Computed values

With DFT-LDA, we obtain for CaHgGe (P4/nmm, no. 129) a volume of the conventional unit cell (Z = 2) of 135.5 Å³.

With HSE06 hybrid DFT, we obtain for RbScTe<sub>2</sub> (P6<sub>3</sub>/mmc, no. 194) a unit cell volume (8 atoms) of 273.2 Å³.

Calculations on InGaAlAs<sub>3</sub> (P3m1, no. 156) with PET-OMat-S (machine-learned potential) yield a conventional cell volume (6 atoms) of 153.6 Å³ and a volume per atom of 25.61 Å³.

With r2SCAN meta-GGA, we obtain for Mg<sub>3</sub>Ag<sub>4</sub>Ga<sub>2</sub> (C2/m, no. 12) a cell volume (18 atoms) of 324.5 Å³ and a volume per atom of 18.03 Å³.

Calculations on Be<sub>2</sub>Zn<sub>3</sub>Se<sub>4</sub>Te (Imm2, no. 44) with DFT (PBEsol) yield a cell volume of 422.6 Å³ and a number of atoms in the cell of 20.

Calculations on Ti<sub>5</sub>B<sub>6</sub> (Cmmm, no. 65) with MACE-MPA-0 (machine-learned potential) yield a cell volume V (22 atoms) of 218.7 Å³ and a volume per atom of 9.941 Å³.

With r2SCAN meta-GGA, we obtain for ZrV6P4 (P-6m2) a unit cell volume (Z = 1) of 149.9 Å³.

With rSCAN, we obtain for RuCu (P-6m2, no. 187) a cell volume of 25.67 Å³, a number of atoms in the cell of 2 and a volume per atom of 12.83 Å³.

Calculations on LiTmNiSn (F-43m) with DFT (PBEsol) yield a unit cell volume (Z = 4) of 270.7 Å³.

With r2SCAN meta-GGA, we obtain for Ti<sub>4</sub>NbV<sub>3</sub>Si<sub>4</sub> (I-42m, no. 121) a unit cell volume (24 atoms) of 357.6 Å³.

Calculations on Zn<sub>2</sub>Mo<sub>3</sub>O<sub>8</sub> (P6<sub>3</sub>mc, no. 186) with BLYP yield a cell volume V (Z = 2) of 304.2 Å³.

With AM05, we obtain for NbPtAl<sub>2</sub> (Cmmm, no. 65) a unit-cell volume of 122.7 Å³ and a number of atoms in the cell of 8.

Calculations on NbMnGaC (P-6m2, no. 187) with DFT (PBEsol) yield a unit-cell volume of 99.67 Å³ and a number of atoms in the cell of 8.

With revPBE, we obtain for InVO<sub>4</sub> (Cmcm, no. 63) a conventional cell volume (24 atoms) of 348.7 Å³.

Calculations on GaB<sub>2</sub>N<sub>3</sub> (P3m1, no. 156) with DFT-LDA yield a unit-cell volume of 90.06 Å³ and a number of formula units Z of 2.

With AM05+U, we obtain for RbKZnSe (F-43m, no. 216) a volume of the conventional unit cell (16 atoms) of 522.3 Å³.